Simulation summary

We ran r²SCAN+U on Sr2FePdO6 in No. 148 and found that its bulk modulus is 156 GPa.